When K2NiF4-type Ca2GeO4 in I4/mmm is calculated with HSE06 hybrid DFT, the ε_∞ is 3.51, the refractive index n is 1.87, the birefringence Δn is 0.016, the reflectivity below the band gap is 0.092 and the clamped-ion polarisability is 8.85 Å³ per formula unit.

When Sr₄Zr₄O₁₁ in P1 is calculated with HSE06 hybrid DFT, the ε_∞ is 5.06, the refractive index n is 2.25, the birefringence Δn is 0.109, the reflectivity below the band gap is 0.148 and the clamped-ion polarisability is 38.2 Å³ per formula unit.

We ran HSE06 hybrid DFT on CaTm2S4 in Pnma and found that its ε_∞ is 5.33, its refractive index n is 2.31, its birefringence Δn is 0.097, its reflectivity below the band gap is 0.156 and its clamped-ion polarisability is 22.6 Å³ per formula unit.

We ran PBEsol+U on NbO₂ in P2₁/c and found that its ε_∞ is 7.59, its ionic dielectric constant is 8.80, its refractive index n is 2.75, its birefringence Δn is 0.265, its reflectivity below the band gap is 0.218 and its clamped-ion polarisability is 5.45 Å³ per formula unit. Experiment gives NbO2 (low-temperature phase (distorted rutile), I41/a) an electronic permittivity of 7.2 (in the basal plane, 298 K, IR reflectance oscillator fit).

When SmSI in R3̄m is calculated with HSE06 hybrid DFT, the ε_∞ is 4.73, the refractive index n is 2.17, the birefringence Δn is 0.144, the reflectivity below the band gap is 0.137 and the clamped-ion polarisability is 13.0 Å³ per formula unit.

We ran HSE06 hybrid DFT on CsAsF₆ in R3̄ and found that its ε_∞ is 1.97, its refractive index n is 1.40, its birefringence Δn is 0.011, its reflectivity below the band gap is 0.028 and its clamped-ion polarisability is 7.90 Å³ per formula unit.

We ran HSE06 hybrid DFT on Tb3GaO6 in Cmc21 and found that its ε_∞ is 3.71, its refractive index n is 1.93, its birefringence Δn is 0.034, its reflectivity below the band gap is 0.100 and its clamped-ion polarisability is 15.2 Å³ per formula unit.

When SrBi2Nb2O9 in Cmc21 is calculated with r2SCAN meta-GGA, the ε_∞ is 5.43, the ionic dielectric constant is 90.2, the refractive index n is 2.33, the birefringence Δn is 0.026, the reflectivity below the band gap is 0.160 and the clamped-ion polarisability is 27.7 Å³ per formula unit.

We ran r2SCAN meta-GGA on SmZnPO in R3̄m and found that its ε_∞ is 7.79, its ionic dielectric constant is 9.93, its refractive index n is 2.79, its birefringence Δn is 0.158, its reflectivity below the band gap is 0.223 and its clamped-ion polarisability is 11.4 Å³ per formula unit.

When La₄Co₃FeO₁₂ in P1̄ is calculated with HSE06 hybrid DFT, the ε_∞ is 5.90, the refractive index n is 2.43, the birefringence Δn is 0.103, the reflectivity below the band gap is 0.174 and the clamped-ion polarisability is 34.2 Å³ per formula unit.

When SrGa2Sb2O7 in R32 is calculated with r2SCAN meta-GGA, the ε_∞ is 3.43, the refractive index n is 1.85, the birefringence Δn is 0.148, the reflectivity below the band gap is 0.089, the clamped-ion polarisability is 21.7 Å³ per formula unit and the highest longitudinal-optic (LO) polar mode frequency is 910 cm-1.

We ran HSE06 hybrid DFT on BaCu2F6 in P21/m and found that its ε_∞ is 2.28, its refractive index n is 1.51, its birefringence Δn is 0.059, its reflectivity below the band gap is 0.041 and its clamped-ion polarisability is 9.44 Å³ per formula unit.